Calculated properties

Compound, Symmetry, Functional, Result
GaB₃As₄, P4̄3m, LDA, unit cell volume 123.2 Å³; number of atoms in the cell 8; volume per atom 15.40 Å³
Mg₂LaGdSc₄Pt₄, C2/m, r2SCAN, unit cell volume (Z = 2) 511.9 Å³; volume per atom 21.33 Å³